orthorhombic Ag2BaS4Sn [I222]
functional: crystal optics for second-harmonic generation (r2SCAN+rVV10's bands, shifted to HSE06's gap)
shortest phase-matched harmonic: 1015 nm
birefringence at 1550 nm: 0.215

trigonal Hf5K4O12 [P-3m1]
functional: r2SCAN
elastic constant (C11): 262 GPa
elastic constant (C12): 101 GPa
elastic constant (C13): 83.4 GPa
elastic constant (C33): 263 GPa
elastic constant (C44): 46.0 GPa
elastic constant (C14): 8.6 GPa

Ca2Ga0.5Al1.5O5 [Ima2], randomly substituted solid solution
functional: r2SCAN
mixing energy: 1.0 meV/atom
interaction parameter: 0.025 eV per shared site
density: 3.79 g/cm³
volume above Vegard's law: -0.1 %

orthorhombic CuFe2Zn [Cmm2]
functional: r2SCAN
elastic constant (C11): 162 GPa
elastic constant (C12): 148 GPa
elastic constant (C13): 129 GPa
elastic constant (C22): 254 GPa
elastic constant (C23): 59.4 GPa
elastic constant (C33): 247 GPa